Computed values

- SrMgCd2Zn2 [P-3m1]: r2SCAN volume of the conventional unit cell 139.7 Å³, number of atoms in the cell 6